Simulation summary

triclinic C2H2CuN3 (space group P-1) by r2SCAN+rVV10 → effective hole mass 22° away from the [1−11] direction 2.2 m0, effective hole mass 22° away from the [1−1−1] direction 2.4 m0
trigonal Na2PtF6 (space group P321), free carriers (electrons) by HSE06 + spin-orbit coupling (remark: The electrons are so heavy that they may hop rather than move in bands, which the calculation assumes) → thermoelectric power (TEP) at 600 K with doping of 1e+18 per cubic centimetre -875 μV/K, thermoelectric power (TEP) at 600 K with doping of 1e+19 per cubic centimetre -676 μV/K, thermoelectric power (TEP) at 600 K with doping of 1e+20 per cubic centimetre -478 μV/K, thermoelectric power (TEP) at 600 K with doping of 1e+21 per cubic centimetre -277 μV/K
(10-14)-oriented rhombohedral Ba2SbH surface (space group R-3m), against: InP by band alignment in G0W0 (on r2SCAN's bands) (remark: a learned potential puts a cut that couldn't be used 0.06 J/m² lower; the crystal distorts in a learned potential) → surface G0W0 ionization potential 4.15 eV, surface G0W0 electron affinity 1.99 eV, ΔE_c relative to InP (G0W0, most stable surface) 2.54 eV, one-shot GW hole barrier ΔE_v from InP for the most stable surface -1.83 eV, G0W0 limiting barrier height from InP -1.83 eV
CdGeAs2(110) [I-42d]/GeS(100) [Pnma] interface by r2SCAN+rVV10 with HSE06 band edges → E_v(CdGeAs2) - E_v(GeS) 0.0548 eV, E_c(CdGeAs2) - E_c(GeS) -1.18 eV
P21/m TaSe3(10-2) on I-42d ZnSnP2(110) by r2SCAN+rVV10 (remark: this method failed a lab check: work of separation) → work of interfacial separation 0.20 J/m2
monoclinic Ca5Rh (space group C2/m) by r²SCAN → energy above hull (E_hull) 89 meV atom⁻¹, cohesive energy 2.77 eV/atom, mass density 2.43 g/cm³
tetragonal TiPd2 (space group I4/mmm) by r²SCAN → formation enthalpy -0.65 eV/atom
tetragonal YCuZnSi2 (space group I-4m2) by r²SCAN → mean Y Bader volume 15.3 Å³, mean Cu Bader volume 14.5 Å³, mean Zn Bader volume 14.0 Å³, mean Si Bader volume 18.8 Å³
(100)-oriented normal spinel Mg2TiO4 surface, half a plane of Mg2O4 termination above Ti, from the bulk band edges by HSE → surface electron affinity (EA) 3.78 eV
trigonal Ti6O (space group P-31c) by PBEsol with the coupling to phonons → Sommerfeld coefficient 15.27 mJ/(mol K²)
tetragonal Ba2Cu3AlGe4 (space group P-4m2) by r²SCAN → bare Drude plasma energy 4.19 eV, minimum Drude plasma frequency over polarization directions 2.30 eV, first (lowest) plasmon energy 12.53 eV, percentage of solar radiation absorbed by an opaque slab 46 %, visible transmittance T_vis at a film thickness of 10 nm 34 %, spectral extent of optical hyperbolicity 0.00 eV
monoclinic Y2MgZr3N6 (space group C2/m) by r²SCAN → mean Y Bader volume 12.6 Å³, mean Mg Bader volume 5.2 Å³, mean Zr Bader volume 11.3 Å³, mean N Bader volume 14.7 Å³